Compound & Symmetry & Theory & Result \\
\hline
MnTe$_2$ & P6$_3$mc & rev-vdW-DF2 & unit cell volume (Z = 2) 151.8 Å³; volume per atom 25.30 Å³ \\
AlZnMg & Imma & r2SCAN meta-GGA & unit cell volume 207.3 Å³; number of formula units Z 4; volume per atom 17.27 Å³ \\
C$_4$H$_5$NO$_3$ & P2$_1$2$_1$2$_1$ & rVV10 & unit cell volume 471.6 Å³; number of atoms in the cell 52 \\
Sb$_2$O$_6$S & C2/c & HSE06 hybrid DFT & unit cell volume 549.4 Å³; number of formula units Z 4 \\
TcCsRb$_2$O$_4$ & I$\bar{4}$ & DFT (PBEsol) & unit cell volume (16 atoms) 351.6 Å³ \\
NbTlSBr$_4$ & C2 & r2SCAN meta-GGA & unit cell volume (14 atoms) 442.1 Å³; volume per atom 31.58 Å³ \\
Cs5AgSe3 & P-62m & PET-OMAD-S+D3(BJ) (machine-learned potential) & unit cell volume 350.1 Å³; number of atoms in the cell 9; volume per atom 38.90 Å³ \\
K$_2$PtC$_4$N$_4$ & Pccn & r²SCAN+rVV10 & unit cell volume (Z = 4) 825.0 Å³ \\